Within r²SCAN+SOC, LaSc(PO4)2 (space group P-3m1) is found to have a r2SCAN band gap with spin-orbit coupling of 4.46 eV. Within r²SCAN+SOC, C8H10N8O4Zn2 (space group C2/c) is found to have a r2SCAN band gap with spin-orbit coupling of 4.50 eV. Within r²SCAN+SOC, CNS3BrAsF6 (space group P-1) is found to have a r2SCAN band gap with spin-orbit coupling of 1.12 eV. C2H6N2S (space group P-1) was studied in r²SCAN+SOC, where its r2SCAN band gap with spin-orbit coupling equals 4.08 eV. MgBaGe (space group P2_13) was studied in r²SCAN+SOC, where its r2SCAN band gap with spin-orbit coupling equals 0.79 eV. ZrInCuTe3 (space group P2_1/m) was studied in r²SCAN+SOC, where its r2SCAN band gap with spin-orbit coupling equals 0.00 eV.